DFT results

## PtRu$_3$ (P$\bar{6}$m2)
r2SCAN meta-GGA results
average Bader volume of Ru: 13.4 Å³
average Bader volume of Pt: 15.6 Å³

## MoLa$_2$N$_4$ (P2$_1$/c)
r2SCAN meta-GGA results
average Bader volume of La: 19.4 Å³
average Bader volume of Mo: 11.5 Å³
average Bader volume of N: 15.6 Å³

## Cs$_2$GeI$_2$Br$_2$ (I4/mmm)
r²SCAN+rVV10 results
average Bader volume of Cs: 39.4 Å³
average Bader volume of Ge: 17.9 Å³
average Bader volume of I: 56.6 Å³
average Bader volume of Br: 35.1 Å³

## In$_3$Ag$_2$Hf$_3$ (Immm)
r2SCAN meta-GGA results
average Bader volume of Hf: 17.8 Å³
average Bader volume of Ag: 20.3 Å³
average Bader volume of In: 22.6 Å³

## Fe$_2$CoSe$_4$ (C2/m)
r2SCAN meta-GGA results
average Bader volume of Co: 11.1 Å³
average Bader volume of Fe: 11.2 Å³
average Bader volume of Se: 26.1 Å³

## PtNiP (P2$_1$/m)
r2SCAN meta-GGA results
average Bader volume of Ni: 9.9 Å³
average Bader volume of Pt: 17.0 Å³
average Bader volume of P: 12.5 Å³

## CaPt2Al9 (I41/amd)
r2SCAN meta-GGA results
average Bader volume of Ca: 14.5 Å³
average Bader volume of Pt: 35.4 Å³
average Bader volume of Al: 13.1 Å³

## PtPdNb (Cmcm)
r2SCAN meta-GGA results
average Bader volume of Nb: 12.8 Å³
average Bader volume of Pd: 16.0 Å³
average Bader volume of Pt: 18.2 Å³

## Sc4GaPSe2 (P2/m)
r2SCAN meta-GGA results
average Bader volume of Sc: 11.4 Å³
average Bader volume of Ga: 29.1 Å³
average Bader volume of P: 28.4 Å³
average Bader volume of Se: 29.4 Å³

## Fe$_6$V$_5$Ti (Cmmm)
r2SCAN meta-GGA results
average Bader volume of Ti: 9.8 Å³
average Bader volume of V: 10.8 Å³
average Bader volume of Fe: 15.0 Å³

## C$_{30}$H$_{25}$BBr$_3$N$_6$Tl (R3)
r²SCAN+rVV10 results
average Bader volume of Tl: 33.8 Å³
average Bader volume of B: 1.8 Å³
average Bader volume of C: 10.7 Å³
average Bader volume of N: 12.3 Å³
average Bader volume of H: 6.8 Å³
average Bader volume of Br: 35.9 Å³

## Pa$_3$P$_4$ (I$\bar{4}$3d)
r2SCAN meta-GGA results
average Bader volume of Pa: 19.5 Å³
average Bader volume of P: 21.0 Å³

## Sc$_2$SrS$_3$ (P$\bar{3}$m1)
r2SCAN meta-GGA results
average Bader volume of Sr: 17.8 Å³
average Bader volume of Sc: 11.1 Å³
average Bader volume of S: 27.4 Å³

## Mo$_2$TiS$_4$ (C2/m)
r2SCAN meta-GGA results
average Bader volume of Ti: 10.3 Å³
average Bader volume of Mo: 13.0 Å³
average Bader volume of S: 20.4 Å³

## Zn$_{11}$MgSr (C2/m)
r2SCAN meta-GGA results
average Bader volume of Sr: 18.4 Å³
average Bader volume of Mg: 6.0 Å³
average Bader volume of Zn: 17.3 Å³

## YbTiP$_2$O$_8$ (C2/m)
r²SCAN+U results
average Bader volume of Yb: 13.5 Å³
average Bader volume of Ti: 7.6 Å³
average Bader volume of P: 2.8 Å³
average Bader volume of O: 14.8 Å³

## NbYB$_4$ (Immm)
r2SCAN meta-GGA results
average Bader volume of Y: 11.8 Å³
average Bader volume of Nb: 13.2 Å³
average Bader volume of B: 9.4 Å³

## NbLi$_4$O$_4$ (I4/m)
r2SCAN meta-GGA results
average Bader volume of Li: 3.0 Å³
average Bader volume of Nb: 14.1 Å³
average Bader volume of O: 17.3 Å³

## LaMg2Bi2 (Cmcm)
r²SCAN+rVV10 results
average Bader volume of La: 24.8 Å³
average Bader volume of Mg: 16.5 Å³
average Bader volume of Bi: 40.9 Å³

## Au$_3$Rb$_8$Br$_4$Cl (R$\bar{3}$m)
r²SCAN+rVV10 results
average Bader volume of Rb: 29.4 Å³
average Bader volume of Au: 51.8 Å³
average Bader volume of Br: 48.6 Å³
average Bader volume of Cl: 42.4 Å³

## ZnCuSe$_2$ (Pmn2$_1$)
r2SCAN meta-GGA results
average Bader volume of Cu: 14.4 Å³
average Bader volume of Zn: 14.5 Å³
average Bader volume of Se: 28.4 Å³

## C13H13ClN4O7 (P-1)
r²SCAN+rVV10 results
average Bader volume of C: 9.4 Å³
average Bader volume of H: 5.1 Å³
average Bader volume of O: 16.8 Å³
average Bader volume of N: 11.6 Å³
average Bader volume of Cl: 5.4 Å³

## Au$_2$AgF$_8$ (P2$_1$/c)
r2SCAN meta-GGA results
average Bader volume of Ag: 15.2 Å³
average Bader volume of Au: 16.9 Å³
average Bader volume of F: 13.7 Å³

## Pd$_5$MgSc$_6$ (Immm)
r2SCAN meta-GGA results
average Bader volume of Sc: 11.6 Å³
average Bader volume of Mg: 8.0 Å³
average Bader volume of Pd: 28.8 Å³

## Y3Al3Sn2 (Cmcm)
r2SCAN meta-GGA results
average Bader volume of Y: 17.9 Å³
average Bader volume of Al: 21.8 Å³
average Bader volume of Sn: 35.1 Å³

## GaFe$_4$Y (F$\bar{4}$3m)
r2SCAN meta-GGA results
average Bader volume of Y: 14.1 Å³
average Bader volume of Fe: 14.6 Å³
average Bader volume of Ga: 18.1 Å³

## AgRuLa$_4$ (C2/c)
r2SCAN meta-GGA results
average Bader volume of La: 31.0 Å³
average Bader volume of Ru: 34.3 Å³
average Bader volume of Ag: 39.2 Å³

## La5CuIn4 (P4/mmm)
r2SCAN meta-GGA results
average Bader volume of La: 25.9 Å³
average Bader volume of Cu: 24.9 Å³
average Bader volume of In: 35.2 Å³

## Cu$_4$BaSe$_4$ (I4/m)
r2SCAN meta-GGA results
average Bader volume of Ba: 27.1 Å³
average Bader volume of Cu: 13.1 Å³
average Bader volume of Se: 28.9 Å³

## CrP$_4$ (C2/c)
r2SCAN meta-GGA results
average Bader volume of Cr: 10.0 Å³
average Bader volume of P: 17.1 Å³

## C13H13BrO3S (P-1)
r²SCAN+rVV10 results
average Bader volume of C: 9.2 Å³
average Bader volume of H: 6.2 Å³
average Bader volume of O: 17.0 Å³
average Bader volume of S: 25.4 Å³
average Bader volume of Br: 37.1 Å³

## SnO (P212121)
r2SCAN meta-GGA results
average Bader volume of Sn: 23.5 Å³
average Bader volume of O: 15.8 Å³